{"formula": "AgBS₂", "sg": "No. 122", "xc": "r2SCAN meta-GGA", "elastic constant (C11) [GPa]": 152, "elastic constant (C12) [GPa]": 81.7, "elastic constant (C13) [GPa]": 82.4, "elastic constant (C33) [GPa]": 110, "elastic constant (C44) [GPa]": 18.8, "elastic constant (C66) [GPa]": 43.9}
{"formula": "TaC₁₀N₂H₁₀Cl₄", "sg": "No. 12", "xc": "r2SCAN+rVV10", "quadrupole coupling size (Ta) [MHz]": 1905, "highest NQR line (Ta) [MHz]": 404, "field gradient Vzz (Cl) [×10²¹ V/m²]": 7.44, "field gradient's asymmetry (Cl)": 0.21, "quadrupole coupling size (Cl) [MHz]": 14.7, "highest NQR line (Cl) [MHz]": 7.40}
{"formula": "LiSr3Bi2H", "sg": "Pnma", "xc": "r2SCAN+rVV10", "quadrupole coupling size (H) [MHz]": 0.0022, "highest NQR line (H) [MHz]": 0.0017}
{"formula": "Ca₈PSb₅", "sg": "No. 82", "xc": "HSE06 hybrid DFT", "computed band gap [eV]": 0.00}
{"formula": "As₂Nb", "sg": "No. 12", "case": "electrons in the conduction band", "xc": "r2SCAN + spin-orbit coupling", "remark": "The undoped crystal's own electrons and holes change the coefficient by 10 μV/K or more up to 10²⁰ per cm³ at 300 K, up to 10²⁰ at 600 K and up to 10²⁰ at 900 K, and the second set's often at heavier doping and lower temperature too. Those values, of which some even have their sign reversed, hang on the overlap, and on giving electrons and holes the same relaxation time. r2SCAN can close a real gap. HSE06 gives these bands no gap", "highest power factor over relaxation time (300 K) [×10¹⁰ W/(m K² s)]": 8.8, "highest power factor over relaxation time (600 K) [×10¹⁰ W/(m K² s)]": 24, "highest power factor over relaxation time (900 K) [×10¹⁰ W/(m K² s)]": 34}
{"formula": "CuFeS₂", "sg": "No. 122", "xc": "r2SCAN and HSE06", "elastic constant (C11) [GPa]": 110, "elastic constant (C12) [GPa]": 71.1, "elastic constant (C13) [GPa]": 71.6, "elastic constant (C33) [GPa]": 105, "elastic constant (C44) [GPa]": 34.6, "elastic constant (C66) [GPa]": 34.8}
{"formula": "AgCl₆Cu₂Pd", "sg": "No. 2", "xc": "r2SCAN+U+rVV10", "site moments (Pd) [μB]": 0.66}
{"formula": "CuS₂Y", "sg": "No. 19", "xc": "r2SCAN meta-GGA", "mean Bader basin volume (Y) [Å³]": 14.2, "mean Bader basin volume (Cu) [Å³]": 14.3, "mean Bader basin volume (S) [Å³]": 25.8}
{"formula": "C₁₆H₁₂FNO₂S", "sg": "No. 2", "xc": "r2SCAN+rVV10", "hole mass (at 18° from the normal to the ac plane) [m_e]": 13}
{"formula": "AlAsInP", "sg": "No. 8", "xc": "r2SCAN meta-GGA", "formation energy [eV/atom]": -0.52}
{"formula": "Cu₉Mn₃P₇Pr₂", "sg": "No. 174", "xc": "r2SCAN meta-GGA", "mean Bader basin volume (Pr) [Å³]": 18.6, "mean Bader basin volume (Mn) [Å³]": 11.3, "mean Bader basin volume (Cu) [Å³]": 11.9, "mean Bader basin volume (P) [Å³]": 18.4}
{"formula": "Ti2GaN", "sg": "R-3m", "case": "+1.5% shear strain between [1-100] and [0001]", "xc": "r2SCAN meta-GGA", "mean distance to the nearest neighbour [Å]": 2.243, "shortest distance from N to its first shell of neighbours [Å]": 2.073, "longest distance from N to its first shell of neighbours [Å]": 2.082}
{"formula": "Co2Ga2Ge", "sg": "P-3m1", "xc": "r2SCAN meta-GGA", "density of states within about 0.2 eV of the Fermi level [states/eV per atom]": 0.634, "Drude plasma energy (mean over directions) [eV]": 4.761, "Drude plasma energy (in the basal plane) [eV]": 5.155, "Drude plasma energy (along c) [eV]": 3.855, "resistivity times mean free path, ρλ (mean over directions) [10⁻¹⁶ Ω m²]": 10.01, "resistivity times mean free path, ρλ (in the basal plane) [10⁻¹⁶ Ω m²]": 8.510}
{"formula": "Au₂BaO₄", "sg": "No. 88", "xc": "r2SCAN meta-GGA", "energy above hull [meV/atom]": 0.0, "cohesive energy [eV/atom]": 4.11, "density [g/cm³]": 9.19, "formation energy with spin-orbit coupling [eV/atom]": -1.244}
{"formula": "amorphous Ga43Ge30Zn27 oxide", "xc": "r2SCAN+rVV10", "remark": "a learned potential made the glass; this method failed its lab check; its conductivities tend to be low", "Allen-Feldman thermal conductivity at 300 K [W/(m K)]": 0.781, "thermal diffusivity at 300 K [mm²/s]": 0.312}
{"formula": "CsKLi₁₂Na₂O₁₆Si₄", "sg": "No. 87", "xc": "r2SCAN meta-GGA", "elastic constant (C16) [GPa]": -7.1}
{"formula": "C₁₂H₁₀Cl₃NO₃S", "sg": "No. 11", "xc": "r2SCAN+rVV10", "mean Bader charge (C) [e]": 0.04, "mean Bader charge (H) [e]": 0.23, "mean Bader charge (O) [e]": -1.42, "mean Bader charge (N) [e]": -1.23, "mean Bader charge (S) [e]": 3.41, "mean Bader charge (Cl) [e]": -0.24}
{"formula": "CdCu₂S₂Se₂Si", "sg": "No. 5", "xc": "r2SCAN with HSE06 band edges", "p type limit above valence band [eV]": 0.12, "n type limit below conduction band [eV]": 0.90}
{"formula": "Ag₃CsRb₂Sb₂", "sg": "No. 166", "xc": "r2SCAN+rVV10", "mean Bader charge (Cs) [e]": 0.73, "mean Bader charge (Rb) [e]": 0.74, "mean Bader charge (Ag) [e]": -0.23, "mean Bader charge (Sb) [e]": -0.76}
{"formula": "AgAlCd₂O₄", "sg": "No. 121", "case": "electrons in the conduction band", "xc": "HSE06 + spin-orbit coupling", "highest power factor over relaxation time (300 K) [×10¹⁰ W/(m K² s)]": 2.2, "highest power factor over relaxation time (600 K) [×10¹⁰ W/(m K² s)]": 6.0, "highest power factor over relaxation time (900 K) [×10¹⁰ W/(m K² s)]": 11}
{"formula": "Ba3PdIn2", "sg": "C2/c", "xc": "r2SCAN meta-GGA", "shear modulus [GPa]": 9.1, "Young's modulus [GPa]": 24}
{"formula": "Co₂₄Fe₅", "sg": "No. 217", "xc": "r2SCAN meta-GGA", "volume [Å³/atom]": 11.0}
{"formula": "AlFeO₅Sr₂", "sg": "No. 36", "xc": "r2SCAN+U", "net magnetic moment [μB/atom]": 0.00}
{"formula": "GaInMgO₄", "sg": "No. 74", "xc": "r2SCAN meta-GGA", "volume [Å³/atom]": 11.3}